HSE06 gives CsTlAg2Br3Cl in P1 a unit cell volume (8 atoms) of 301.6 Å³ and a volume per atom of 37.70 Å³. revPBE predicts that AgCu2Au in P3m1 has a unit cell volume (Z = 1) of 62.52 Å³. r2SCAN+rVV10 gives K2HgIBr3 in P2_1 a unit cell volume (Z = 2) of 495.6 Å³. r2SCANh predicts that NaNO in P-1 has a unit cell volume of 68.94 Å³ and a number of formula units Z of 2. PBEsol predicts that Rb4HFBr2 in P2/m has a unit cell volume of 250.5 Å³, a number of formula units Z of 1 and a volume per atom of 31.31 Å³. MACE-MPA-0 (machine-learned potential) predicts that Ga3AlSb3As in Cm has a unit cell volume of 450.8 Å³ and a number of atoms in the cell of 16. RPBE predicts that ordered Cd0.25Zn0.75S0.5Te0.5 in P-4m2 has a unit cell volume of 216.1 Å³, a number of atoms in the cell of 8 and a volume per atom of 27.01 Å³. r2SCAN predicts that BaCaSb in P4/nmm has a unit cell volume (Z = 2) of 223.6 Å³. r2SCAN+rVV10 predicts that Ag2SO4 in Fddd has a unit cell volume of 725.8 Å³, a number of atoms in the cell of 56 and a volume per atom of 12.96 Å³. r2SCAN+U predicts that Cu2ZnO4 in I4_1/amd has a unit cell volume (Z = 4) of 304.6 Å³. r2SCAN predicts that IrCu3Al4 in Cmmm has a unit cell volume of 208.7 Å³, a number of atoms in the cell of 16 and a volume per atom of 13.04 Å³. r2SCAN+SOC predicts that Mo3Ag in Immm has a unit cell volume (8 atoms) of 128.0 Å³.